Formula; Space group; Theory; Remark; Result
cubic YSn₃; -; r2SCAN; -; "cell volume 103.6 Å³; number of atoms in the cell 4; volume per atom 25.89 Å³"
AgSbTe; C2/m; MS0; -; "cell volume 335.1 Å³; number of atoms in the cell 12"
Ca₂MgPt₄Al₃; P4̄m2; PBEsol; -; cell volume (Z = 1) 186.1 Å³
Zn₈N₄H₃F; C222; HSE06; -; "cell volume 339.8 Å³; number of atoms in the cell 32"
PtAg₄; Immm; EAM (force field); -; "cell volume 161.7 Å³; number of atoms in the cell 10"
TiSiC₂; R3m; PBE; -; cell volume (hexagonal axes, Z = 3) 142.1 Å³
IrRh; Pmmn; r2SCAN+rVV10; -; "cell volume 55.29 Å³; number of formula units Z 2"
Cd₃HgSeS₃; P1; HSE06; -; "cell volume 424.4 Å³; number of formula units Z 2"
CuAg₅; Cmmm; PBEsol; -; "cell volume 189.7 Å³; number of formula units Z 2"
rhombohedral tungsten(IV) sulfide; -; LDA; -; "cell volume (hexagonal axes) 152.4 Å³; number of formula units Z 3"
Ca₂₄Co₅AlO₃₆; P3̄; r2SCAN+U; -; cell volume (Z = 1) 797.3 Å³
Mg4Co8Si16O39(OCN)F9; P1; r2SCAN+U+rVV10; -; "cell volume 1130 Å³; number of formula units Z 1"
Al₇P₄As₃; R3; BEEF-vdW; -; "cell volume (hexagonal axes) 923.9 Å³; number of atoms in the cell 42; volume per atom 22.00 Å³"
A15 Nb3Ga; Pm-3n; PBE; -; "cell volume 138.8 Å³; number of formula units Z 2; volume per atom 17.35 Å³"
In₅AlN₄Sb₂; Pmm2; PET-OMat-S (machine-learned potential); -; "cell volume 241.5 Å³; number of formula units Z 1"
Hf4Sb3AsBi4; I4mm; PBEsol; -; "cell volume 594.5 Å³; number of formula units Z 2"
cubic perovskite lead hafnium oxide; -; PBEsol; -; "cell volume 70.17 Å³; number of formula units Z 1; volume per atom 14.03 Å³"
CdHgZn₃S₅; Pm; SevenNet-l3i5 (machine-learned potential); -; "cell volume 453.5 Å³; number of atoms in the cell 20"
ReSTe; F4̄3m; SevenNet-0 (machine-learned potential); -; "cell volume (48 atoms) 1095 Å³; volume per atom 22.81 Å³"
Ba₃Rh₆ZnCd₂; C2/m; PBEsol; doubtful: it relaxed to a cell whose proportions differ from the given one's by over 8%; cell volume (24 atoms) 580.5 Å³
CdZn2S2Se; R3m; r2SCAN-L; -; "cell volume (hexagonal axes) 405.6 Å³; number of atoms in the cell 18"
HgMgZn₂SeTe₃; Pm; r2SCAN+D4+SOC; -; cell volume (8 atoms) 235.1 Å³
Hf₂RhIrGe₂; Pmc2₁; r2SCAN; -; "cell volume (Z = 2) 196.6 Å³; volume per atom 16.38 Å³"
Ir₂Co₄AlGa₅; I4/mmm; HSE12s; doubtful; "cell volume 326.2 Å³; number of atoms in the cell 24"
CrTiO₃F; Cc; PBE; -; cell volume (Z = 4) 258.0 Å³
LaNi₂GaSi; I4mm; PBEsol; -; "cell volume (Z = 2) 165.6 Å³; volume per atom 16.56 Å³"
CoNiAl₄; P4/mmm; EAM (force field); -; "cell volume 89.36 Å³; number of formula units Z 1; volume per atom 14.89 Å³"
SrAlSiH; P3m1; PET-OMAD-S (machine-learned potential); -; "cell volume (Z = 1) 73.48 Å³; volume per atom 18.37 Å³"
BaSnTi₂O₇; Imma; r2SCAN; -; cell volume (Z = 4) 547.1 Å³
Mg₂HfZr; P2₁/m; r2SCAN; -; "cell volume 185.4 Å³; number of formula units Z 2; volume per atom 23.17 Å³"
ScZrSi₂As₂; P4mm; r2SCAN-L; -; "cell volume 109.8 Å³; number of atoms in the cell 6"
In3P2Sb; P-4m2; PET-MAD-S 1.6+D3(BJ) (machine-learned potential); -; "cell volume (Z = 2) 337.3 Å³; volume per atom 28.11 Å³"